Computed values

r2SCAN+rVV10 predicts that triclinic C16H22CuN4O10 (P-1) has a mean Bader basin volume (N) of 14.2 Å³, a mean Bader basin volume (H) of 4.1 Å³, a mean Bader basin volume (Cu) of 10.0 Å³, a mean Bader basin volume (C) of 8.6 Å³ and a mean Bader basin volume (O) of 15.7 Å³.
r2SCAN with spin–orbit coupling gives tetragonal AgScCr2O8 (silver scandium chromium oxide) (I-4m2) (remark: The undoped crystal's own electrons and holes change the coefficient by 10 μV/K or more up to 10¹⁸ per cm³ at 600 K and up to 10¹⁹ at 900 K, and the second set's often at heavier doping and lower temperature too. Those values, of which some even have their sign reversed, hang on the gap, and on giving electrons and holes the same relaxation time. r2SCAN usually makes a gap too narrow. HSE06 gives these bands a gap of 1.73 eV) a undoped carriers of each sign (600 K) of 1.1e+17 per cm³ and a undoped carriers of each sign (900 K) of 3.3e+18 per cm³.